Computed values

Q: What does PBEsol give for CuAu-ordered GaAlN2 in P-4m2?
A: The unit cell volume (4 atoms) is 43.70 Å³.

Q: What does rVV10 give for Ge2SSe3 in Cm, #8?
A: The unit cell volume is 342.7 Å³ and the number of formula units Z is 2.

Task: estimate the PBEsol result for TiPS in P4/nmm, #129.
Answer: unit cell volume (6 atoms) 85.51 Å³

Task: estimate the r2SCAN result for the La-Ag-Mg compound LaAgMg5 in P4/mmm, #123 (remark: doubtful).
Answer: unit cell volume 179.1 Å³ and number of atoms in the cell 7

Q: What does HISS+SOC give for the beryllium mercury telluride BeHg3Te4 in P-43m, #215?
A: The unit cell volume (Z = 1) is 246.7 Å³.

Q: What does PBEsol give for GeMgO2 in P2_1/m, #11?
A: The unit cell volume (8 atoms) is 107.6 Å³ and the volume per atom is 13.45 Å³.

Task: estimate the rVV10 result for the Mg-Pt-Cu compound Mg2Pt5Cu in I4/mmm, #139.
Answer: unit cell volume 251.1 Å³ and number of formula units Z 2

Task: estimate the r2SCAN result for the technetium arsenide Tc4As3 in Pnma, #62.
Answer: unit cell volume (Z = 4) 409.4 Å³ and volume per atom 14.62 Å³

Task: estimate the MACE-MPA-0 (machine-learned potential) result for the titanium gallium antimonide TiGaSb in Fdd2, #43.
Answer: unit cell volume (24 atoms) 433.3 Å³

Task: estimate the PBEsol result for V2CGa in R-3m.
Answer: unit cell volume (hexagonal axes) 140.4 Å³, number of formula units Z 3 and volume per atom 11.70 Å³

Q: What does PBE give for VTi3Si4 in Pmmm?
A: The unit cell volume is 113.8 Å³ and the number of atoms in the cell is 8.

Q: What does EAM (force field) give for the Co-Pd-Cu compound Co6PdCu in Pmm2, #25?
A: The unit cell volume is 93.82 Å³, the number of atoms in the cell is 8 and the volume per atom is 11.73 Å³.

Q: What does r2SCAN give for CaCoF4 in I41/a?
A: The unit cell volume (24 atoms) is 300.4 Å³.

Q: What does CHGNet 0.3.0 (machine-learned potential) give for nickel monoboride (NiB) in Pnma, #62?
A: The unit cell volume is 64.02 Å³, the number of formula units Z is 4 and the volume per atom is 8.003 Å³.

Task: estimate the PET-OMat-S+D3(BJ) (machine-learned potential) result for BaCdPH in P63mc.
Answer: unit cell volume (Z = 2) 181.7 Å³ and volume per atom 22.71 Å³

Q: What does r2SCAN give for the La-Al-Sn compound La2AlSn8 in P4/mmm, #123?
A: The unit cell volume (11 atoms) is 301.0 Å³.